First-principles data

Q: What does SevenNet-l3i5 (machine-learned potential) give for CGe$_{4}$Sn [C2, monoclinic]?
A: The unit cell volume (24 atoms) is 491.9 Å³.